Computed values

non-crystalline C84H9Si7 (2.895 g/cc) by r2SCAN+rVV10 (remark: a learned potential made the glass) => tensile modulus 478.763 GPa, ⟨CN⟩ 3.613, average nearest-neighbor bond length 1.573 angstrom, E_form 0.524 eV/atom, pressure P 12.469 GPa
non-crystalline B27C23H31N19 (2.721 g/cc) by r2SCAN+rVV10 (remark: a learned potential made the glass) => tensile modulus 407.786 GPa, ⟨CN⟩ 3.879, average nearest-neighbor bond length 1.541 angstrom, E_form -0.060 eV/atom, pressure P 32.994 GPa
non-crystalline Si14B53O7H26 (at.%, 2.177 g/cc) by r2SCAN+rVV10 (remark: a learned potential made the glass) => tensile modulus 162 GPa, ⟨CN⟩ 5.12, average nearest-neighbor bond length 1.828 angstrom, E_form -0.0992 eV/atom, pressure P 4.4 GPa